Computed values

At the r2SCAN+rVV10 level, La4Bi2AsN2 in C2/m shows a Fermi-level density of states g(EF) in the presence of SOC of 0.27 per eV per atom.
According to DFT-LDA, Ca2SnGeS4 in P2/m has an electron effective mass m* of 0.27 m0.
According to r²SCAN, a-NiCuSi (atomic ratio Ni:Cu:Si = 76:11:13) (remark: a learned potential made the glass; some cells are partly ordered) has a harmonic heat capacity at 500 K of 0.437 J g⁻¹ K⁻¹ and a harmonic heat capacity at 600 K of 0.442 J g⁻¹ K⁻¹.
According to r²SCAN, Sc6ZnBi2 in P-62m has a total spin magnetization with SOC of 6.15 μB per formula unit.
At the QSGW level, ZnBeGe2N4 in Pc shows a calculated band gap Eg of 5.0 eV.
According to r²SCAN, MgHfZn6 in Amm2 has a bulk modulus B0 of 93 GPa.
At the r2SCAN+rVV10 level, Cs3AuBr2 in I4/mmm shows an electron effective mass m* of 0.49 m0.
According to r2SCAN with HSE06 band edges, a zirconium-on-scandium substitution in Cu2ScInO4 in P-3m1 (under the most favorable growth conditions for the defect) (remark: further charges may be stable) has a formation energy at the VBM for charge state 0 of 1.73 eV.